crystal & symmetry & method & remark & result \\
\hline
HfW2 deposited on AlGaN2(0001) & - & r2SCAN with HSE06 band edges & this method failed its lab check & electron injection barrier 0.78 eV; hole injection barrier 3.40 eV \\
BiRh2La5 & I4/mcm & r²SCAN & - & total spin magnetization with SOC 0.77 μB per formula unit \\